Simulation summary

compound & symmetry & case & functional & remark & result \\
\hline
ordered GeTe$_{0.5}$S$_{0.5}$ & P2$_1$/m & valence-band holes & HSE06 + SOC & - & highest power factor over relaxation time (300 K) 45 ×10¹⁰ W/(m K² s); highest power factor over relaxation time (600 K) 100 ×10¹⁰ W/(m K² s); highest power factor over relaxation time (900 K) 140 ×10¹⁰ W/(m K² s) \\
HgAgPS$_4$ & Pc & conduction-band electrons & HSE06 + SOC & - & highest power factor over relaxation time (300 K) 3.7 ×10¹⁰ W/(m K² s); highest power factor over relaxation time (600 K) 7.8 ×10¹⁰ W/(m K² s); highest power factor over relaxation time (900 K) 11 ×10¹⁰ W/(m K² s) \\
PtTiO4 & I41md & holes & HSE06 + SOC & - & highest power factor over relaxation time (300 K) 11 ×10¹⁰ W/(m K² s); highest power factor over relaxation time (600 K) 21 ×10¹⁰ W/(m K² s); highest power factor over relaxation time (900 K) 26 ×10¹⁰ W/(m K² s) \\
lithium hexafluorophosphate & R$\bar{3}$ & conduction-band electrons & HSE06 + SOC & - & highest power factor over relaxation time (300 K) 3.6 ×10¹⁰ W/(m K² s); highest power factor over relaxation time (600 K) 9.9 ×10¹⁰ W/(m K² s); highest power factor over relaxation time (900 K) 18 ×10¹⁰ W/(m K² s) \\
Sn$_2$GeF$_6$ & P$\bar{1}$ & valence-band holes & r2SCAN + SOC & - & highest power factor over relaxation time (300 K) 10 ×10¹⁰ W/(m K² s); highest power factor over relaxation time (600 K) 19 ×10¹⁰ W/(m K² s); highest power factor over relaxation time (900 K) 23 ×10¹⁰ W/(m K² s) \\
Bi$_2$CaO$_4$ & Imma & conduction-band electrons & r2SCAN + SOC & - & highest power factor over relaxation time (300 K) 9.4 ×10¹⁰ W/(m K² s); highest power factor over relaxation time (600 K) 19 ×10¹⁰ W/(m K² s); highest power factor over relaxation time (900 K) 24 ×10¹⁰ W/(m K² s) \\
palladium phosphide sulfide & Pbcn & valence-band holes & HSE06 + SOC & - & highest power factor over relaxation time (300 K) 26 ×10¹⁰ W/(m K² s); highest power factor over relaxation time (600 K) 41 ×10¹⁰ W/(m K² s); highest power factor over relaxation time (900 K) 50 ×10¹⁰ W/(m K² s) \\
Al(SO4)(OH) & C2/c, No. 15 & p-type conduction & HSE06 + SOC & - & highest power factor over relaxation time (300 K) 18 ×10¹⁰ W/(m K² s); highest power factor over relaxation time (600 K) 29 ×10¹⁰ W/(m K² s); highest power factor over relaxation time (900 K) 34 ×10¹⁰ W/(m K² s) \\
HgAg$_2$GeTe$_2$Se$_2$ & C2 & valence-band holes & r2SCAN + SOC & The undoped crystal's own electrons and holes change the coefficient by 10 μV/K or more up to 10¹⁸ per cm³ at 300 K, up to 10¹⁹ at 600 K and up to 10²⁰ at 900 K, and the second set's often at heavier doping and lower temperature too. Those values, of which some even have their sign reversed, hang on the gap, and on giving electrons and holes the same relaxation time. r2SCAN usually makes a gap too narrow. HSE06 gives these bands a gap of 0.46 eV & highest power factor over relaxation time (300 K) 12 ×10¹⁰ W/(m K² s); highest power factor over relaxation time (600 K) 31 ×10¹⁰ W/(m K² s); highest power factor over relaxation time (900 K) 49 ×10¹⁰ W/(m K² s) \\
UMgBa$_2$O$_6$ & Fm$\bar{3}$m & valence-band holes & r2SCAN + SOC & The holes are so heavy that they may hop rather than move in bands, which the calculation assumes & highest power factor over relaxation time (300 K) 26 ×10¹⁰ W/(m K² s); highest power factor over relaxation time (600 K) 26 ×10¹⁰ W/(m K² s); highest power factor over relaxation time (900 K) 26 ×10¹⁰ W/(m K² s) \\
wurtzite-stannite MgCu$_2$SiSe$_4$ & - & conduction-band electrons & r2SCAN + SOC & - & highest power factor over relaxation time (with a coefficient of at least 100 microvolt per K, 300 K) 1.6 ×10¹⁰ W/(m K² s); highest power factor over relaxation time (with a coefficient of at least 100 microvolt per K, 600 K) 5.4 ×10¹⁰ W/(m K² s) \\
AlVO4 & Cmcm & electrons & HSE06 + SOC & - & highest power factor over relaxation time (300 K) 28 ×10¹⁰ W/(m K² s); highest power factor over relaxation time (600 K) 38 ×10¹⁰ W/(m K² s); highest power factor over relaxation time (900 K) 35 ×10¹⁰ W/(m K² s) \\
SrCaHf2O6 & Imm2 & holes & r2SCAN + SOC & - & highest power factor over relaxation time (300 K) 22 ×10¹⁰ W/(m K² s); highest power factor over relaxation time (600 K) 42 ×10¹⁰ W/(m K² s); highest power factor over relaxation time (900 K) 50 ×10¹⁰ W/(m K² s) \\
Sn$_3$Zn$_2$O$_8$ & C2/m & valence-band holes & r2SCAN + SOC & - & highest power factor over relaxation time (300 K) 18 ×10¹⁰ W/(m K² s); highest power factor over relaxation time (600 K) 34 ×10¹⁰ W/(m K² s); highest power factor over relaxation time (900 K) 39 ×10¹⁰ W/(m K² s) \\
Pd$_2$Ni$_2$Ti$_2$HfAs$_4$ & Pm & conduction-band electrons & HSE06 + SOC & - & highest power factor over relaxation time (300 K) 3.6 ×10¹⁰ W/(m K² s); highest power factor over relaxation time (600 K) 8.5 ×10¹⁰ W/(m K² s); highest power factor over relaxation time (900 K) 7.9 ×10¹⁰ W/(m K² s) \\
HoRbSe$_2$ & R$\bar{3}$m & valence-band holes & r2SCAN + SOC & - & highest power factor over relaxation time (300 K) 4.3 ×10¹⁰ W/(m K² s); highest power factor over relaxation time (600 K) 11 ×10¹⁰ W/(m K² s); highest power factor over relaxation time (900 K) 20 ×10¹⁰ W/(m K² s) \\
LiNbO3-type zinc metastannate & - & valence-band holes & HSE06 + SOC & - & highest power factor over relaxation time (300 K) 24 ×10¹⁰ W/(m K² s); highest power factor over relaxation time (600 K) 37 ×10¹⁰ W/(m K² s); highest power factor over relaxation time (900 K) 40 ×10¹⁰ W/(m K² s) \\
Zn4P6N12Te & I-43m & holes & r2SCAN + SOC & The holes are so heavy that they may hop rather than move in bands, which the calculation assumes & highest power factor over relaxation time (300 K) 15 ×10¹⁰ W/(m K² s); highest power factor over relaxation time (600 K) 16 ×10¹⁰ W/(m K² s); highest power factor over relaxation time (900 K) 16 ×10¹⁰ W/(m K² s) \\
TaAlS$_4$ & P2/m & valence-band holes & HSE06 + SOC & - & highest power factor over relaxation time (with a coefficient of at least 100 microvolt per K, 300 K) 9.7 ×10¹⁰ W/(m K² s) \\
cesium aluminum sulfate & P$\bar{3}$m1 & valence-band holes & HSE06 + SOC & - & highest power factor over relaxation time (300 K) 29 ×10¹⁰ W/(m K² s); highest power factor over relaxation time (600 K) 33 ×10¹⁰ W/(m K² s); highest power factor over relaxation time (900 K) 32 ×10¹⁰ W/(m K² s) \\
Ba$_3$SeS$_2$ & P$\bar{3}$m1 & conduction-band electrons & HSE06 + SOC & - & highest power factor over relaxation time (300 K) 10 ×10¹⁰ W/(m K² s); highest power factor over relaxation time (600 K) 29 ×10¹⁰ W/(m K² s); highest power factor over relaxation time (900 K) 53 ×10¹⁰ W/(m K² s) \\
hexagonal antiperovskite Ba$_3$SbN & P6$_3$/mmc & conduction-band electrons & HSE06 + SOC & - & highest power factor over relaxation time (300 K) 6.6 ×10¹⁰ W/(m K² s); highest power factor over relaxation time (600 K) 25 ×10¹⁰ W/(m K² s); highest power factor over relaxation time (900 K) 47 ×10¹⁰ W/(m K² s) \\
NdCsTe$_2$ & R$\bar{3}$m & valence-band holes & r2SCAN + SOC & - & highest power factor over relaxation time (300 K) 3.6 ×10¹⁰ W/(m K² s); highest power factor over relaxation time (600 K) 9.6 ×10¹⁰ W/(m K² s); highest power factor over relaxation time (900 K) 17 ×10¹⁰ W/(m K² s) \\
AgAl3As2Se2 & P-4m2 & holes & r2SCAN + SOC & - & highest power factor over relaxation time (300 K) 16 ×10¹⁰ W/(m K² s); highest power factor over relaxation time (600 K) 36 ×10¹⁰ W/(m K² s); highest power factor over relaxation time (900 K) 47 ×10¹⁰ W/(m K² s) \\